Simulation summary

formula & symmetry & case & theory & result \\
\hline
GaAl2BN4 & I-4 & - & PBEsol & reciprocal of the direction-averaged inverse hole effective mass 0.612 m0; Voigt–Reuss–Hill shear modulus 144.0 GPa; Young's modulus (Voigt–Reuss–Hill average) 357.6 GPa; elastic constant C$_{11}$ 357.6 GPa; elastic constant C$_{12}$ 162.3 GPa \\
Mn$_{2}$PdAuSb$_{2}$ & P$\bar{4}$m2 & - & PBEsol+SOC & net spin moment 1.50 μB per atom \\
Ag3SnF7 & Cm & at 4 GPa & PBEsol & volume per atom 13.1 Å³/atom \\
Hf$_{3}$C$_{2}$N & P$\bar{3}$m1 & spin-orbit: if heavy & the Boltzmann equation for a metal (on r2SCAN's electron-phonon coupling, with PBEsol's spin-orbit correction) & electron-phonon resistivity ρ$_{e}$-ph at room temperature 10.44 uOhm cm; electrical resistivity due to phonon scattering at room temperature in the direction of highest conductivity (r²SCAN plus any spin-orbit coupling correction) 8.92 uOhm cm; r2SCAN electrical resistivity anisotropy ratio (max/min, including any SOC correction) 1.78; electron MFP at room temperature (r²SCAN, incl. SOC correction if any) 16.0 nm; electron transport relaxation time τ$_{tr}$ at room temperature (Drude model, r2SCAN, incl. any SOC correction) 15.8 fs; r2SCAN resistivity of a square wire of width 8 nm at room temperature, including any spin-orbit correction 26.2 uOhm cm \\
CsFeSe$_{2}$ & C2/c & - & r2SCAN+rVV10 & bulk modulus B 26 GPa \\
ZnAlON & Pmc2$_{1}$ & hole-type charge carriers & HSE06+SOC & maximum S²σ/τ at room temperature 16 ×10¹⁰ W/(m K² s); maximum S²σ/τ at 600 K 37 ×10¹⁰ W/(m K² s); maximum S²σ/τ at 900 K 52 ×10¹⁰ W/(m K² s) \\
double perovskite Ba$_{2}$MgMoO$_{6}$ & - & hole-type charge carriers & r2SCAN+SOC & S (900 K, doping 1e+18 cm⁻³) 860 μV K⁻¹; S (900 K, doping 1e+19 cm⁻³) 662 μV K⁻¹; S (900 K, doping 1e+20 cm⁻³) 464 μV K⁻¹; S (900 K, doping 1e+21 cm⁻³) 266 μV K⁻¹ \\
CH3SiNO & Pnma & - & HSE06+D3 & computed bandgap energy 7.20 eV \\